{"formula": "CdPtSn2O6", "sg": "Cmmm", "xc": "TM", "volume of the conventional unit cell [Å³]": 255.4, "number of formula units Z": 2, "volume per atom [Å³]": 12.77}
{"formula": "tetragonal YNbO₄", "sg": "I4₁/a", "xc": "r2SCAN", "volume of the conventional unit cell (Z = 4) [Å³]": 296.7, "volume per atom [Å³]": 12.36}
{"formula": "monoclinic YSn", "sg": "P2₁/m", "xc": "SG4", "volume of the conventional unit cell [Å³]": 106.4, "number of atoms in the cell": 4, "volume per atom [Å³]": 26.60}
{"formula": "H-phase Ti₂AlC", "xc": "MACE-MPA-0 (machine-learned potential)", "volume of the conventional unit cell (Z = 2) [Å³]": 110.8, "volume per atom [Å³]": 13.85}